DFT results

DFT-r2SCAN run on YLa2 (P-3m1) finished: nearest-neighbour bond length d(La–Y) = 3.71 Å
DFT-r2SCAN run on Al3RhCo2 (P4/mmm) finished: nearest-neighbour bond length d(Co–Al) = 2.47 Å, nearest-neighbour bond length d(Rh–Al) = 2.56 Å
DFT-r2SCAN run on SnV2 (I4/mmm) finished: shortest V–V distance = 2.67 Å, nearest-neighbour bond length d(V–Sn) = 2.83 Å
r2SCAN+rVV10 run on Bi2Sr5Sb2 (Cmce) finished: shortest Sb–Sb distance = 2.90 Å, nearest-neighbour bond length d(Sr–Bi) = 3.36 Å
DFT-r2SCAN run on AlCu2Y (P63/mmc) finished: nearest-neighbour bond length d(Cu–Al) = 2.54 Å, nearest-neighbour bond length d(Y–Cu) = 2.82 Å
DFT-r2SCAN run on AlMg22La6 (Fm-3m) finished: shortest Mg–Mg distance = 2.97 Å, nearest-neighbour bond length d(Mg–Al) = 3.00 Å, nearest-neighbour bond length d(La–Mg) = 3.56 Å
r2SCAN+rVV10 run on C15H16O2 (P21) finished: nearest-neighbour bond length d(C–H) = 1.09 Å, nearest-neighbour bond length d(C–O) = 1.21 Å, shortest C–C distance = 1.50 Å
r2SCAN+rVV10 run on Np3PaLi4Te8 (R-3m) finished: nearest-neighbour bond length d(Li–Te) = 3.03 Å, nearest-neighbour bond length d(Pa–Te) = 3.12 Å, nearest-neighbour bond length d(Np–Te) = 3.14 Å
DFT-r2SCAN run on TcTl2F7 (C2/c) finished: nearest-neighbour bond length d(Tc–F) = 1.92 Å, nearest-neighbour bond length d(Tl–F) = 2.70 Å
DFT-r2SCAN run on CaPt8P2 (C2/m) finished: nearest-neighbour bond length d(Pt–P) = 2.23 Å, nearest-neighbour bond length d(Ca–Pt) = 3.09 Å
DFT-r2SCAN run on fluorite-type platinum dialuminide finished: nearest-neighbour bond length d(Pt–Al) = 2.56 Å
DFT-r2SCAN run on Ga4SrBa (P6/mmm) finished: shortest Ga–Ga distance = 2.52 Å, nearest-neighbour bond length d(Sr–Ga) = 3.47 Å, nearest-neighbour bond length d(Ba–Ga) = 3.61 Å